Simulation summary

DFT-HSE06 gives matlockite-type barium hydride bromide a computed least direct gap of 4.10 eV and a computed band gap with spin-orbit coupling of 4.07 eV.